- B-tantalum(V) oxide: r²SCAN unit cell volume (28 atoms) 336.8 Å³
- cubic AlY3 in Pm-3m, no. 221: r²SCAN unit cell volume (Z = 1) 109.5 Å³
- Mg5HgS2Se2Te2 in P1: r²SCAN unit cell volume 332.6 Å³, number of atoms in the cell 12, volume per atom 27.72 Å³
- SrCaAuSb in P4/nmm: r2SCANh unit cell volume 227.6 Å³, number of formula units Z 2, volume per atom 28.45 Å³
- CaH(NH2) in P21/c: r²SCAN unit cell volume 239.4 Å³, number of atoms in the cell 20, volume per atom 11.97 Å³
- 9R metallic lithium: GGA-PBEsol unit cell volume (hexagonal axes) 180.5 Å³, number of atoms in the cell 9
- tetragonal FeMoSrP2 in I-4m2, no. 119: TPSS unit cell volume (10 atoms) 185.2 Å³
- hexagonal Mo3Nb2N5 in P-6m2, no. 187: GGA-PBEsol unit cell volume (Z = 1) 102.0 Å³
- hexagonal AlPtNb in P-62m, no. 189: r²SCAN unit cell volume 148.2 Å³, number of formula units Z 3
- SrGeP2O8 in C2/m: SevenNet-l3i5 (machine-learned potential) unit cell volume 305.9 Å³, number of atoms in the cell 24
- hexagonal diamond tin in P6_3/mmc, no. 194: GGA-PBE unit cell volume 145.7 Å³, number of atoms in the cell 4
- tetragonal Ga2PtPdCa in I-4m2, no. 119: DFT-LDA unit cell volume 175.9 Å³, number of formula units Z 2, volume per atom 17.59 Å³
- tetragonal Ga2ZnCo9 in P4/mmm, no. 123: GGA-PBEsol unit cell volume 133.9 Å³, number of formula units Z 1, volume per atom 11.16 Å³
- B2 CuPd in Pm-3m, no. 221: GGA-PBEsol unit cell volume 25.99 Å³, number of formula units Z 1
- Tl4CaTe3 in I4/mcm: r2SCAN+rVV10 unit cell volume (Z = 4) 1018 Å³
- orthorhombic AgRb2F5 in F222, no. 22: r²SCAN unit cell volume (Z = 4) 617.6 Å³
- triclinic ZrYI6 in P-1, no. 2: r2SCAN+rVV10 unit cell volume 633.6 Å³, number of formula units Z 2
- orthorhombic Mo2Ta3 in Fmmm, no. 69: EAM (force field) unit cell volume 338.8 Å³, number of formula units Z 4
- Cu2GeS3 in Imm2: HSE unit cell volume (Z = 2) 223.7 Å³
- Mg2Ta3O8 in C2/m: r²SCAN unit cell volume 306.1 Å³, number of atoms in the cell 26, volume per atom 11.77 Å³
- monoclinic BiTl2P2S7 in C2/c, no. 15: r2SCAN+D3 (remark: D3 may have made this false) unit cell volume 2456 Å³, number of formula units Z 8, volume per atom 25.58 Å³
- tetragonal LaLi5Si4 in P4/m, no. 83: GGA-PBE unit cell volume 177.2 Å³, number of formula units Z 1
- monoclinic VGaF4 in C2/c, no. 15: r2SCAN+U unit cell volume (Z = 4) 331.7 Å³
- TaTe2 in Pa-3: AM05 unit cell volume 311.4 Å³, number of formula units Z 4